{"formula": "Mg₂Cd₃Se₂Te₃", "sg": "Cm, #8", "case": "Br_Te defect (site 2 of 3), 1/9 substitution", "xc": "r²SCAN", "lattice parameter a [Å]": 14.90, "b [Å]": 4.455, "lattice constant c [Å]": 11.02, "average distance from the impurity site to the 4 nearest atoms [Å]": 2.906, "volume change per atom [%]": 0.524}
{"formula": "SeOCl₂", "sg": "P2₁/c, #14", "xc": "r2SCAN+rVV10", "average electron effective mass [mₑ]": 1.50}
{"formula": "RbSrBO3", "sg": "P63/mmc", "xc": "r²SCAN", "bulk elastic modulus [GPa]": 76}
{"formula": "ordered Mg₀.₅Cd₀.₅Te", "sg": "P3m1, #156", "case": "Hᵢ defect", "xc": "HSE", "transition level (+1/-1) above E_v [eV]": 1.23, "transition level (+1/-1) below E_c [eV]": 1.00}
{"formula": "ordered ZnTe₀.₅S₀.₅", "sg": "I4̄2d, #122", "xc": "r2SCAN, static, by perturbation theory", "powder-averaged static SHG coefficient [pm/V]": 21.88, "max. static d_eff (all polarizations parallel) [pm/V]": 29.89}
{"formula": "ottemannite tin sesquisulfide", "case": "N_S defect, 4c site (0.02, 0.25, 0.39), most favorable growth conditions for this defect", "xc": "r2SCAN+rVV10 with HSE06 band edges", "defect formation enthalpy with the Fermi energy at midgap [eV]": 2.37}
{"formula": "TiFeCo₂", "sg": "Fm3̄m, #225", "xc": "r²SCAN", "remark": "metallic, and in good metals electrons carry most of the heat", "ratio of bulk to shear moduli (K/G)": 1.73, "P-wave velocity V_P [km s⁻¹]": 6.54, "sound velocity v_T (shear mode) [km s⁻¹]": 3.73, "average sound velocity [km s⁻¹]": 4.15, "Debye temperature [K]": 535, "κ_min [W m-1 K-1]": 1.5}
{"formula": "Cu2V2O7", "sg": "Fdd2", "xc": "r²SCAN", "electron effective mass along [001] [mₑ]": 13, "effective electron mass in the a direction [mₑ]": 16, "conduction-band effective mass along b [mₑ]": 18}
{"formula": "CsCuO", "sg": "I4/mmm", "xc": "MACE-MPA-0 (machine-learned potential)", "bulk elastic modulus [GPa]": 25}
{"formula": "GdPdAuSi₂", "sg": "I4̄m2, #119", "xc": "r²SCAN", "electric field gradient asymmetry η at the gadolinium nucleus": 0.04, "electric field gradient asymmetry η at the palladium nucleus": 0.01}
{"formula": "Ti₃SeCl₇", "sg": "P3, #143", "xc": "r2SCAN+U+rVV10", "mean atoms-in-molecules (AIM) charge on Ti [e]": 1.84, "mean atoms-in-molecules (AIM) charge on Se [e]": -0.91, "mean atoms-in-molecules (AIM) charge on Cl [e]": -0.66}
{"formula": "hexagonal Bi₂Ge₂Te₅", "xc": "r2SCAN+rVV10", "volume-specific absorption cross-section σ_abs/V of a small sphere in H₂O (400–700 nm) [μm²/μm³]": 6.6, "volume-specific absorption cross-section σ_abs/V of a small sphere in H₂O (700–1350 nm) [μm²/μm³]": 1.8}
{"formula": "CsHP2MoO9", "sg": "P21/c", "xc": "r2SCAN+rVV10", "theoretical lowest direct band-gap energy E_dir [eV]": 3.600}
{"formula": "LaPtSb", "sg": "P63/mmc", "xc": "r2SCAN+rVV10", "average interband ε₂ between 800 and 2500 nm": 16}
{"formula": "Ba₂MgAl₇", "sg": "P4̄m2, #115", "xc": "r²SCAN", "plasma energy [eV]": 3.30, "r.m.s. Fermi speed [×10⁵ m/s]": 6.71, "bulk resistivity × electron mean free path [×10⁻¹⁶ Ω m²]": 32.1, "minimum plasma frequency [eV]": 1.45, "largest intraband plasma frequency [eV]": 3.91, "electrical resistivity times electron mean free path (ρ·λ) for transport along the best axis [×10⁻¹⁶ Ω m²]": 23.3}
{"formula": "Ti2Au3", "sg": "C2/m", "xc": "LDA", "remark": "doubtful: it includes the strain energy of another functional's geometry", "E_form [eV per atom]": -0.4}